We ran r2SCAN on tetragonal Ca$_{2}$Ag$_{3}$ZnSn$_{4}$ (No. 115) and found that its unscreened Drude ħω_p is 4.48 eV, its lowest unscreened intraband plasma energy over electric-field directions is 2.29 eV, its lowest volume plasmon energy E$_{p}$ is 11.96 eV, its solar absorptance of an opaque sample is 41 %, its fraction of daylight transmitted by a 10-nm-thick film is 24 % and its spectral width of the hyperbolic regime is 0.00 eV.
When tetragonal Ca$_{2}$AuGa$_{7}$ (No. 115) is calculated with r2SCAN, the unscreened Drude ħω_p is 5.00 eV, the lowest unscreened intraband plasma energy over electric-field directions is 2.48 eV, the lowest volume plasmon energy E$_{p}$ is 13.30 eV, the solar absorptance of an opaque sample is 37 %, the fraction of daylight transmitted by a 10-nm-thick film is 15 % and the spectral width of the hyperbolic regime is 0.00 eV.
We ran r2SCAN on orthorhombic BaPd$_{5}$Si$_{2}$ (No. 71) and found that its unscreened Drude ħω_p is 4.03 eV, its lowest unscreened intraband plasma energy over electric-field directions is 3.32 eV, its lowest volume plasmon energy E$_{p}$ is 19.14 eV, its localised surface plasmon Q factor (−ε$_{1}$/ε$_{2}$) for 633 nm light is 0.12, its solar absorptance of an opaque sample is 43 % and its fraction of daylight transmitted by a 10-nm-thick film is 29 %.
When MgZr3N (Pm-3m) is calculated with r2SCAN, the unscreened Drude ħω_p is 3.72 eV, the lowest volume plasmon energy E$_{p}$ is 13.16 eV, the solar absorptance of an opaque sample is 46 %, the fraction of daylight transmitted by a 10-nm-thick film is 24 % and the average interband contribution to Im(ε) in the 800–2500 nm range is 27.
When orthorhombic Cu$_{3}$Zn$_{3}$Ga (No. 65) is calculated with r2SCAN, the unscreened Drude ħω_p is 7.73 eV, the lowest unscreened intraband plasma energy over electric-field directions is 7.57 eV, the lowest volume plasmon energy E$_{p}$ is 13.90 eV, the localised surface plasmon Q factor (−ε$_{1}$/ε$_{2}$) for 633 nm light is 1.7, the solar absorptance of an opaque sample is 20 % and the fraction of daylight transmitted by a 10-nm-thick film is 37 %.
We ran r2SCAN on tetragonal BaMgGaSn$_{2}$ (No. 119) and found that its unscreened Drude ħω_p is 3.90 eV, its lowest unscreened intraband plasma energy over electric-field directions is 3.21 eV, its lowest volume plasmon energy E$_{p}$ is 11.52 eV, its solar absorptance of an opaque sample is 45 %, its fraction of daylight transmitted by a 10-nm-thick film is 18 % and its spectral width of the hyperbolic regime is 0.00 eV.
When C15 CaIr$_{2}$ is calculated with r2SCAN, the unscreened Drude ħω_p is 3.83 eV, the localised surface plasmon Q factor (−ε$_{1}$/ε$_{2}$) for 633 nm light is 0.44, the solar absorptance of an opaque sample is 32 %, the fraction of daylight transmitted by a 10-nm-thick film is 12 % and the average interband contribution to Im(ε) in the 800–2500 nm range is 45.
When Zr3Ir2PdZnGa2 (Amm2, no. 38) is calculated with r2SCAN, the unscreened Drude ħω_p is 3.39 eV, the lowest unscreened intraband plasma energy over electric-field directions is 2.18 eV, the lowest volume plasmon energy E$_{p}$ is 15.84 eV, the solar absorptance of an opaque sample is 45 %, the fraction of daylight transmitted by a 10-nm-thick film is 18 % and the spectral width of the hyperbolic regime is 0.00 eV.
When tetragonal Sc$_{4}$Pd$_{15}$Sn (No. 123) is calculated with r2SCAN, the unscreened Drude ħω_p is 3.64 eV, the lowest unscreened intraband plasma energy over electric-field directions is 3.03 eV, the lowest volume plasmon energy E$_{p}$ is 9.02 eV, the solar absorptance of an opaque sample is 44 %, the fraction of daylight transmitted by a 10-nm-thick film is 13 % and the spectral width of the hyperbolic regime is 0.00 eV.
When rhombohedral Pt$_{6}$Zn$_{8}$Ga (No. 148) is calculated with r2SCAN, the unscreened Drude ħω_p is 5.96 eV, the lowest unscreened intraband plasma energy over electric-field directions is 5.63 eV, the lowest volume plasmon energy E$_{p}$ is 13.20 eV, the localised surface plasmon Q factor (−ε$_{1}$/ε$_{2}$) for 633 nm light is 0.89, the solar absorptance of an opaque sample is 28 % and the fraction of daylight transmitted by a 10-nm-thick film is 34 %.
We ran r2SCAN on trigonal ZrTi$_{3}$As$_{4}$ (No. 156) and found that its unscreened Drude ħω_p is 2.53 eV, its lowest unscreened intraband plasma energy over electric-field directions is 1.92 eV, its lowest volume plasmon energy E$_{p}$ is 19.47 eV, its solar absorptance of an opaque sample is 47 %, its fraction of daylight transmitted by a 10-nm-thick film is 31 % and its spectral width of the hyperbolic regime is 0.00 eV.
We ran r2SCAN on orthorhombic Ti$_{2}$Cu$_{2}$Zn (No. 65) and found that its unscreened Drude ħω_p is 4.73 eV, its lowest unscreened intraband plasma energy over electric-field directions is 2.88 eV, its lowest volume plasmon energy E$_{p}$ is 14.39 eV, its localised surface plasmon Q factor (−ε$_{1}$/ε$_{2}$) for 633 nm light is 0.31, its solar absorptance of an opaque sample is 39 % and its fraction of daylight transmitted by a 10-nm-thick film is 23 %.
When orthorhombic Ta$_{6}$NbRh (No. 38) is calculated with r2SCAN, the unscreened Drude ħω_p is 6.33 eV, the lowest volume plasmon energy E$_{p}$ is 22.36 eV, the localised surface plasmon Q factor (−ε$_{1}$/ε$_{2}$) for 633 nm light is 0.28, the solar absorptance of an opaque sample is 34 %, the fraction of daylight transmitted by a 10-nm-thick film is 18 % and the spectral width of the hyperbolic regime is 0.00 eV.
We ran r2SCAN on rhombohedral Pu$_{3}$Pd$_{4}$ (No. 148) and found that its unscreened Drude ħω_p is 2.20 eV, its lowest unscreened intraband plasma energy over electric-field directions is 1.88 eV, its solar absorptance of an opaque sample is 44 %, its fraction of daylight transmitted by a 10-nm-thick film is 27 % and its average interband contribution to Im(ε) in the 800–2500 nm range is 40.
When orthorhombic NdAgAs$_{2}$ (No. 62) is calculated with r2SCAN, the unscreened Drude ħω_p is 2.30 eV, the lowest unscreened intraband plasma energy over electric-field directions is 0.74 eV, the lowest volume plasmon energy E$_{p}$ is 14.58 eV, the solar absorptance of an opaque sample is 54 %, the fraction of daylight transmitted by a 10-nm-thick film is 25 % and the spectral width of the hyperbolic regime is 0.07 eV.
When tetragonal Ni$_{6}$GaGe (No. 123) is calculated with r2SCAN, the unscreened Drude ħω_p is 2.70 eV, the lowest volume plasmon energy E$_{p}$ is 18.05 eV, the localised surface plasmon Q factor (−ε$_{1}$/ε$_{2}$) for 633 nm light is 0.51, the solar absorptance of an opaque sample is 32 %, the fraction of daylight transmitted by a 10-nm-thick film is 18 % and the spectral width of the hyperbolic regime is 0.00 eV.